Calculated properties

r2SCAN+rVV10 gives CHCuN7 in P212121 a CBM effective mass of 7.10 mₑ. r2SCAN predicts that cubic Pd-Zn compound Pd₇Zn in Fm-3m has a mean atomic volume of 14.7 Å³ per atom. r2SCAN+rVV10 gives the 121Sb Mössbauer spectrum of Ba2Pd3AuSb4 in P-4m2 an average Mössbauer isomer shift (IS) referenced to InSb of 0.03 mm/s. r2SCAN+rVV10 gives monoclinic cesium platinum phosphide (Cs₃PtP₂) in C2/c a volume-normalized absorption cross section of a small nanosphere in water (400–700 nm) of 10 μm²/μm³ and a volume-normalized absorption cross section of a small nanosphere in water (700–1350 nm) of 4.7 μm²/μm³. r2SCAN+U predicts that monoclinic lithium manganese chloride (Li₂MnCl₆) in P2₁/c has a magnetic moment at the Mn site of 3.17 μ_B. r2SCAN with spin–orbit coupling gives conduction electrons in monoclinic LiTlHPO₃ in C2 a Seebeck coefficient α for a doping density of 1e+18/cm³ at 300 K of -681 μV/K, a Seebeck coefficient α for a doping density of 1e+19/cm³ at 300 K of -482 μV/K, a Seebeck coefficient α for a doping density of 1e+20/cm³ at 300 K of -286 μV/K and a Seebeck coefficient α for a doping density of 1e+21/cm³ at 300 K of -110 μV/K. r2SCAN gives tetragonal Ca-Ni-Cu-Ga compound Ca₂NiCu₄Ga₃ in P-4m2 a Re(ε) at 633 nm of -14 and an imaginary permittivity ε″ at 633 nm of 13. r2SCAN+rVV10 predicts that triclinic C₁₀H₅ClO₃ in P-1 has a ΔE_hull of 315 meV/atom, a cohesive energy (E_coh) of 5.41 eV per atom and a density ρ of 1.72 g/cm3.